Simulation summary

Q: What does r2SCAN meta-GGA give for the magnesium rhodium antimonide MgRh₂Sb in I4/mmm, #139?
A: The electrons per atom (filled shells, Rh 4d) is 8.7, the band centre from the Fermi level (filled shells, Rh 4d) is -2.89 eV, the electrons per atom (filled shells, Sb 5s) is 1.5, the band centre from the Fermi level (filled shells, Sb 5s) is -11.18 eV, the electrons per atom (filled shells, Sb 5p) is 3.5 and the band centre from the Fermi level (filled shells, Sb 5p) is -5.17 eV.

Q: What does r2SCAN meta-GGA give for Ru2SbAs3 in Pm?
A: The electrons per atom (filled shells, As 4s) is 1.7, the band centre from the valence band top (filled shells, As 4s) is -10.97 eV, the electrons per atom (filled shells, As 4p) is 3.3 and the band centre from the valence band top (filled shells, As 4p) is -3.39 eV.

Q: What does r2SCAN meta-GGA give for Hf₃Zr₂In₃ intermetallic in Pmmm, #47?
A: The electrons per atom (filled shells, In 5p) is 2.3 and the band centre from the Fermi level (filled shells, In 5p) is -2.73 eV.

Task: estimate the r2SCAN meta-GGA result for Nb₉Mo intermetallic in P2₁/m, #11.
Answer: electrons per atom (filled shells, Nb 4d) 4.2, band centre from the Fermi level (filled shells, Nb 4d) -1.70 eV, electrons per atom (filled shells, Mo 4d) 5.3 and band centre from the Fermi level (filled shells, Mo 4d) -1.92 eV

Q: What does r2SCAN meta-GGA give for Sr2AcBiO6 in P21/c?
A: The electrons per atom (filled shells, Bi 6s) is 1.0, the band centre from the valence band top (filled shells, Bi 6s) is -8.02 eV, the electrons per atom (filled shells, Bi 6p) is 1.2, the band centre from the valence band top (filled shells, Bi 6p) is -3.45 eV, the electrons per atom (filled shells, Ac 6d) is 1.2 and the band centre from the valence band top (filled shells, Ac 6d) is -2.02 eV.

Q: What does r2SCAN meta-GGA give for Y₆Zn₂Ga intermetallic in Immm, #71?
A: The electrons per atom (filled shells, Ga 4p) is 2.7 and the band centre from the Fermi level (filled shells, Ga 4p) is -1.66 eV.

Task: estimate the r²SCAN+U result for Mg₃Fe₃(PO₄)₄ in P1, #1.
Answer: electrons per atom (filled shells, Fe 3d) 6.2, band centre from the valence band top (filled shells, Fe 3d) -3.35 eV, electrons per atom (filled shells, P 3p) 1.0, band centre from the valence band top (filled shells, P 3p) -6.88 eV, electrons per atom (filled shells, O 2p) 5.2 and band centre from the valence band top (filled shells, O 2p) -4.66 eV

Q: What does r2SCAN meta-GGA give for Zn7O2(AsO6)(AsO4) in Imma?
A: The electrons per atom (filled shells, O 2p) is 5.2 and the band centre from the valence band top (filled shells, O 2p) is -3.91 eV.

Q: What does r²SCAN+rVV10 give for Cs2Bi2MnS5 in Pnma?
A: The electrons per atom (filled shells, Cs 5p) is 6.0, the band centre from the valence band top (filled shells, Cs 5p) is -8.05 eV, the electrons per atom (filled shells, Bi 6s) is 2.0, the band centre from the valence band top (filled shells, Bi 6s) is -9.80 eV, the electrons per atom (filled shells, Bi 6p) is 2.2 and the electrons per atom (filled shells, Mn 3d) is 5.4.

Q: What does r2SCAN meta-GGA give for the cerium zinc nitride CeZnN₂ in R3̄m, #166?
A: The electrons per atom (filled shells, Ce 5d) is 1.6, the band centre from the valence band top (filled shells, Ce 5d) is -2.26 eV, the electrons per atom (filled shells, Ce 4f) is 0.9, the band centre from the valence band top (filled shells, Ce 4f) is -0.81 eV, the electrons per atom (filled shells, Zn 3d) is 9.9 and the band centre from the valence band top (filled shells, Zn 3d) is -6.52 eV.

Task: estimate the r2SCAN meta-GGA result for the yttrium platinum copper silicide YPtCuSi₂ in P4/nmm, #129.
Answer: electrons per atom (filled shells, Y 4d) 2.2, band centre from the Fermi level (filled shells, Y 4d) -2.87 eV, electrons per atom (filled shells, Pt 5d) 8.9, band centre from the Fermi level (filled shells, Pt 5d) -4.89 eV, electrons per atom (filled shells, Cu 3d) 9.7 and band centre from the Fermi level (filled shells, Cu 3d) -3.72 eV

Task: estimate the r²SCAN+U result for the lead nickel plutonium oxide PbNiPuO₆ in P3̄1c, #163.
Answer: electrons per atom (filled shells, Pb 6s) 1.0, band centre from the valence band top (filled shells, Pb 6s) -7.39 eV, electrons per atom (filled shells, Pb 6p) 0.8, band centre from the valence band top (filled shells, Pb 6p) -4.16 eV, electrons per atom (filled shells, Ni 3d) 8.2 and band centre from the valence band top (filled shells, Ni 3d) -2.83 eV

Q: What does r2SCAN meta-GGA give for Zr₂CoCuZn intermetallic in P2₁/m, #11?
A: The electrons per atom (filled shells, Zn 3d) is 9.9 and the band centre from the Fermi level (filled shells, Zn 3d) is -7.33 eV.

Q: What does r²SCAN+rVV10 give for Na₃NpO₄(OH)₂·6H₂O in C2/c, #15?
A: The electrons per atom (filled shells, H 1s) is 0.3 and the band centre from the valence band top (filled shells, H 1s) is -6.42 eV.

Task: estimate the r²SCAN+rVV10 result for C₁₃H₁₀N₄S in C2/c, #15.
Answer: electrons per atom (filled shells, S 3p) 4.5 and band centre from the valence band top (filled shells, S 3p) -1.10 eV

Task: estimate the r2SCAN meta-GGA result for FeRhPt₂ intermetallic in P4/mmm, #123.
Answer: electrons per atom (filled shells, Fe 3d) 6.5, band centre from the Fermi level (filled shells, Fe 3d) -3.40 eV, electrons per atom (filled shells, Rh 4d) 8.2, band centre from the Fermi level (filled shells, Rh 4d) -2.69 eV, electrons per atom (filled shells, Pt 5d) 9.0 and band centre from the Fermi level (filled shells, Pt 5d) -3.70 eV

Q: What does r2SCAN meta-GGA give for InSbO4 in I41md?
A: The electrons per atom (filled shells, In 5s) is 0.5, the band centre from the valence band top (filled shells, In 5s) is -5.15 eV, the electrons per atom (filled shells, In 5p) is 0.7, the band centre from the valence band top (filled shells, In 5p) is -3.33 eV, the electrons per atom (filled shells, Sb 5s) is 0.7 and the band centre from the valence band top (filled shells, Sb 5s) is -8.25 eV.

Q: What does r2SCAN meta-GGA give for YZr2Ti2 in P4/mbm?
A: The electrons per atom (filled shells, Y 4d) is 2.0, the band centre from the Fermi level (filled shells, Y 4d) is -1.40 eV, the electrons per atom (filled shells, Zr 4d) is 3.2, the band centre from the Fermi level (filled shells, Zr 4d) is -1.27 eV, the electrons per atom (filled shells, Ti 3d) is 2.9 and the band centre from the Fermi level (filled shells, Ti 3d) is -1.12 eV.

Task: estimate the r2SCAN meta-GGA result for the calcium scandium rhodium antimonide Ca₂ScRh₄Sb₃ in P4̄m2, #115.
Answer: electrons per atom (filled shells, Sb 5p) 3.7 and band centre from the Fermi level (filled shells, Sb 5p) -3.82 eV

Task: estimate the r2SCAN meta-GGA result for MgPdPtAl intermetallic in F4̄3m, #216.
Answer: electrons per atom (filled shells, Pd 4d) 9.5, band centre from the Fermi level (filled shells, Pd 4d) -3.65 eV, electrons per atom (filled shells, Pt 5d) 9.2, band centre from the Fermi level (filled shells, Pt 5d) -3.88 eV, electrons per atom (filled shells, Al 3p) 2.5 and band centre from the Fermi level (filled shells, Al 3p) -4.01 eV

Q: What does r2SCAN meta-GGA give for InP₄N₇ in Pmn2₁, #31?
A: The electrons per atom (filled shells, In 5s) is 1.9, the band centre from the valence band top (filled shells, In 5s) is -1.72 eV, the electrons per atom (filled shells, In 5p) is 0.6, the band centre from the valence band top (filled shells, In 5p) is -3.81 eV, the electrons per atom (filled shells, P 3p) is 1.4 and the band centre from the valence band top (filled shells, P 3p) is -8.13 eV.

Q: What does r2SCAN meta-GGA give for Ir₄PdIn₅ intermetallic in P4/mmm, #123?
A: The electrons per atom (filled shells, In 5p) is 2.1 and the band centre from the Fermi level (filled shells, In 5p) is -4.56 eV.

Task: estimate the r2SCAN meta-GGA result for MgIn₄Ga₄ intermetallic in I4/mmm, #139.
Answer: electrons per atom (filled shells, Ga 4p) 1.8 and band centre from the Fermi level (filled shells, Ga 4p) -3.86 eV

Task: estimate the r2SCAN meta-GGA result for LaPd₅Sn₂ intermetallic in Immm, #71.
Answer: electrons per atom (filled shells, Sn 5s) 1.4, band centre from the Fermi level (filled shells, Sn 5s) -7.76 eV, electrons per atom (filled shells, Sn 5p) 2.5 and band centre from the Fermi level (filled shells, Sn 5p) -3.34 eV